DFT results

lead hafnium titanium oxide (Pb₂HfTiO₆) in P4mm, tetragonal; MACE-MPA-0 (machine-learned potential); conventional cell volume 139.7 Å³; number of formula units Z 1; volume per atom 13.97 Å³
AlZnPSe in R3m, rhombohedral; HSE06+D3; conventional cell volume (hexagonal axes) 250.3 Å³; number of formula units Z 3; volume per atom 20.86 Å³